Calculated properties

Cu$_{5}$Pa [F$\bar{4}$3m]; r²SCAN shifted to the HSE06 gap; optical absorption coefficient for vertical transitions at a wavelength of 589 nm 61 per μm; ideal PCE at 0.5 μm absorber thickness (direct transitions only) 5.9 %
InSb2Se6 [P-31m], (0001) surface; r²SCAN+rVV10; surface energy 0.16 J/m2
PtRu$_{5}$ [P$\bar{6}$m2]; OFR2; mean atomic volume 13.7 Å^3/atom
NiIr3 [C2/m]; DFT-r2SCAN; net spin moment 0.25 μB per atom